Computed values

| formula | symmetry | functional | remark | result |
|---|---|---|---|---|
| Rb2SrPb2S4 | C2/m | r2SCAN+rVV10 shifted to the HSE06 gap | - | computed absorption threshold measured from the band-gap energy 0.12 eV; direct absorption onset at α = 10 μm⁻¹ 3.02 eV; direct contribution to the absorption coefficient at 589 nm 1.2 per μm; theoretical maximum power conversion efficiency of a 0.5 μm thick solar cell from direct absorption 19.8 % |
| NiTaO4 | I41md | r2SCAN+U shifted to the HSE06 gap | - | computed absorption threshold measured from the band-gap energy 0.07 eV; direct absorption onset at α = 10 μm⁻¹ 2.20 eV; direct contribution to the absorption coefficient at 589 nm 0.088 per μm; theoretical maximum power conversion efficiency of a 0.5 μm thick solar cell from direct absorption 19.3 % |
| FrK2PtO2 | Pnnm | r2SCAN shifted to the HSE06 gap | - | computed absorption threshold measured from the band-gap energy 0.04 eV; direct absorption onset at α = 10 μm⁻¹ 3.92 eV; direct contribution to the absorption coefficient at 589 nm 0.00 per μm; theoretical maximum power conversion efficiency of a 0.5 μm thick solar cell from direct absorption 10.0 % |
| TaC2H6TeCl5 | Cmc21 | r2SCAN+rVV10 shifted to the HSE06 gap | - | computed absorption threshold measured from the band-gap energy 0.10 eV; direct absorption onset at α = 10 μm⁻¹ 2.91 eV; direct contribution to the absorption coefficient at 589 nm 0.00 per μm; theoretical maximum power conversion efficiency of a 0.5 μm thick solar cell from direct absorption 6.2 % |
| Ag2Te3S | Cc | r2SCAN+rVV10 shifted to the HSE06 gap | - | computed absorption threshold measured from the band-gap energy 0.40 eV; direct absorption onset at α = 10 μm⁻¹ 1.05 eV; direct contribution to the absorption coefficient at 589 nm 78 per μm; theoretical maximum power conversion efficiency of a 0.5 μm thick solar cell from direct absorption 8.1 % |
| Cs2BaSn2Se4 | C2/m | r2SCAN+rVV10 shifted to the HSE06 gap | - | computed absorption threshold measured from the band-gap energy 0.21 eV; direct absorption onset at α = 10 μm⁻¹ 2.03 eV; theoretical maximum power conversion efficiency of a 0.5 μm thick solar cell from direct absorption 26.5 % |
| GdTbCu2O2Te2 | P4mm | r2SCAN shifted to the HSE06 gap | 4f levels left out | computed absorption threshold measured from the band-gap energy 0.19 eV; direct absorption onset at α = 10 μm⁻¹ 3.24 eV; direct contribution to the absorption coefficient at 589 nm 0.00 per μm; theoretical maximum power conversion efficiency of a 0.5 μm thick solar cell from direct absorption 14.4 % |
| NaPb2AcSe4 | I4/mmm | r2SCAN shifted to the HSE06 gap with spin–orbit coupling | - | computed absorption threshold measured from the band-gap energy 0.10 eV; direct absorption onset at α = 10 μm⁻¹ 1.56 eV; direct contribution to the absorption coefficient at 589 nm 25 per μm; theoretical maximum power conversion efficiency of a 0.5 μm thick solar cell from direct absorption 13.4 % |
| KFePd3O8 | Cm | r2SCAN shifted to the HSE06 gap | - | computed absorption threshold measured from the band-gap energy 0.01 eV; direct absorption onset at α = 10 μm⁻¹ 2.23 eV; direct contribution to the absorption coefficient at 589 nm 8.2 per μm; theoretical maximum power conversion efficiency of a 0.5 μm thick solar cell from direct absorption 22.5 % |
| CsCdAuTe2 | Cmme | r2SCAN+rVV10 shifted to the HSE06 gap | - | computed absorption threshold measured from the band-gap energy 0.32 eV; direct absorption onset at α = 10 μm⁻¹ 3.21 eV; direct contribution to the absorption coefficient at 589 nm 0.00 per μm; theoretical maximum power conversion efficiency of a 0.5 μm thick solar cell from direct absorption 5.7 % |
| CoPaI6 | P-31m | r2SCAN+U+rVV10 shifted to the HSE06 gap | - | computed absorption threshold measured from the band-gap energy 0.04 eV; direct absorption onset at α = 10 μm⁻¹ 1.66 eV; theoretical maximum power conversion efficiency of a 0.5 μm thick solar cell from direct absorption 27.2 % |
| C14H15Cl2HgN3 | P-1 | r2SCAN+rVV10 shifted to the HSE06 gap | - | computed absorption threshold measured from the band-gap energy 0.04 eV; direct absorption onset at α = 10 μm⁻¹ 2.55 eV; direct contribution to the absorption coefficient at 589 nm 0.00 per μm; theoretical maximum power conversion efficiency of a 0.5 μm thick solar cell from direct absorption 11.4 % |
| CaPb4Te5 | I4/mmm | r2SCAN+rVV10 shifted to the HSE06 gap | - | computed absorption threshold measured from the band-gap energy 0.08 eV; direct absorption onset at α = 10 μm⁻¹ 1.79 eV; direct contribution to the absorption coefficient at 589 nm 46 per μm; theoretical maximum power conversion efficiency of a 0.5 μm thick solar cell from direct absorption 29.8 % |
| ordered Rb0.5K1.5PaSe3 | C2/m | r2SCAN+rVV10 shifted to the HSE06 gap | - | computed absorption threshold measured from the band-gap energy 0.07 eV; direct absorption onset at α = 10 μm⁻¹ 4.30 eV; direct contribution to the absorption coefficient at 589 nm 0.00 per μm; theoretical maximum power conversion efficiency of a 0.5 μm thick solar cell from direct absorption 13.1 % |
| CaInMo2O8 | I-4 | r2SCAN+U shifted to the HSE06 gap | - | computed absorption threshold measured from the band-gap energy 0.01 eV; direct absorption onset at α = 10 μm⁻¹ 1.94 eV; direct contribution to the absorption coefficient at 589 nm 7.8 per μm; theoretical maximum power conversion efficiency of a 0.5 μm thick solar cell from direct absorption 21.2 % |
| Sr2PbTe3 | Immm | r2SCAN+rVV10 shifted to the HSE06 gap | - | computed absorption threshold measured from the band-gap energy 0.00 eV; direct absorption onset at α = 10 μm⁻¹ 2.24 eV; direct contribution to the absorption coefficient at 589 nm 0.00 per μm; theoretical maximum power conversion efficiency of a 0.5 μm thick solar cell from direct absorption 18.4 % |